MACE-MPA-0 (machine-learned potential) gives WPd3 (I4/mmm) a unit cell volume (8 atoms) of 122.0 Å³ and a volume per atom of 15.24 Å³.
PBEsol predicts that w-BN has a unit cell volume (4 atoms) of 23.52 Å³ and a volume per atom of 5.881 Å³.
r2SCAN predicts that LaMg4Cu (Pmma) has a unit cell volume of 281.4 Å³ and a number of formula units Z of 2.
LDA predicts that Cu3Au-type Ni3Pt has a unit cell volume (Z = 1) of 45.17 Å³ and a volume per atom of 11.29 Å³.
WC predicts that ZrRh (Pm-3m) has a unit cell volume of 34.71 Å³, a number of atoms in the cell of 2 and a volume per atom of 17.35 Å³.
r2SCAN+rVV10 gives alpha-Zn2V2O7 (C2/c) a unit cell volume of 564.8 Å³ and a number of atoms in the cell of 44.
PBE gives InP3 (R-3m, no. 166) a unit cell volume (hexagonal axes, 24 atoms) of 498.7 Å³.
PBE gives InScO3 (R3m, no. 160) a unit cell volume (hexagonal axes) of 220.1 Å³, a number of atoms in the cell of 15 and a volume per atom of 14.67 Å³.
RPBE gives YTe3 (Cmcm, no. 63) (remark: it relaxed far from the starting structure) a unit cell volume of 584.8 Å³ and a number of formula units Z of 4.
PET-OMat-S (machine-learned potential) predicts that VPt7 (I4/mmm) has a unit cell volume of 244.3 Å³ and a number of atoms in the cell of 16.
PET-OMat-S (machine-learned potential) predicts that marcasite-type FeSe2 has a unit cell volume (6 atoms) of 99.54 Å³.
r2SCAN+U gives Na3Ca2UO6 (C2/m, no. 12) a unit cell volume of 331.2 Å³ and a number of atoms in the cell of 24.
PBEsol predicts that PdFe (R-3m, no. 166) (remark: not the ground state) has a unit cell volume (hexagonal axes, 12 atoms) of 156.1 Å³ and a volume per atom of 13.01 Å³.
LAK predicts that WCoAl (P3112, no. 151) has a unit cell volume of 123.5 Å³ and a number of formula units Z of 3.
r2SCAN gives Al3ReO6 (R-3) a unit cell volume (hexagonal axes, 60 atoms) of 543.6 Å³.
MACE-MPA-0 (machine-learned potential) predicts that K2Ti2O5 (C2/m, no. 12) has a unit cell volume of 293.3 Å³ and a number of atoms in the cell of 18.